Simulation summary

formula  space group  system  observed  method  remark  result
Sc3GaN  P63/mmc  -  -  MACE-MPA-0 (machine-learned potential)  -  lowest optical phonon at the zone centre (negative if imaginary) 68.13 cm⁻¹
tetragonal Al4Rh5W  No. 123  -  -  DFT-PBEsol  -  formation energy -0.89 eV per atom
orthorhombic YB  No. 63  -  -  DFT (r2SCAN)  -  lattice constant a 3.561 Å; lattice constant b 12.98 Å; lattice constant c 3.195 Å; density 4.484 g/cm³; mean distance to the nearest neighbour 2.159 Å
melt-quenched amorphous Hf–Al–Zr–O–N (28.8 at.% Hf, 4 at.% Al, 3.2 at.% Zr, 51.8 at.% O and 12.2 at.% N)  -  -  -  r2SCAN+rVV10  a learned potential made the glass  mean Born charge (Al) 3.04 e; mean Born charge (Hf) 4.89 e; mean Born charge (N) -3.10 e; mean Born charge (O) -2.53 e; mean Born charge (Zr) 5.04 e
Sr3InP3  Pnma  -  density = 4.06 g/cm³ (orthorhombic, X-ray density)  r2SCAN+rVV10  -  energy above hull 0.0 meV/atom; cohesive energy 3.90 eV/atom; density 4.08 g/cm³
monoclinic C4H5N9Zn  No. 14  V_H, 4e Wyckoff site, (x, y, z) = (0.15, 0.63, 0.75)  -  r2SCAN+rVV10 with HSE06 band edges  -  transition level above valence band (+1/0) 2.03 eV; transition level below conduction band (+1/0) 3.59 eV; transition level above valence band (0/-1) 4.16 eV; transition level below conduction band (0/-1) 1.47 eV
tetragonal ordered In0.5Ga0.5N  No. 122  (001) biaxial strain, ε = -0.5%  -  GFN1-xTB (tight binding)  -  energy relative to the unstrained cell 0.266 meV/atom; mean in-plane stress, positive in tension -0.609 GPa
Ge3TcS8F48  C2/m  -  -  r2SCAN+rVV10  -  density 2.90 g/cm³; energy above competing phases 2 meV/atom; cohesive energy 3.51 eV/atom